Computed values

Within DFT-r2SCAN, Nb2In (P-3m1, no. 164) is found to have a unit cell volume (Z = 1) of 57.18 Å³.
Within RPBE, B2 RhFe (Pm-3m, no. 221) is found to have a unit cell volume of 28.17 Å³, a number of atoms in the cell of 2 and a volume per atom of 14.09 Å³.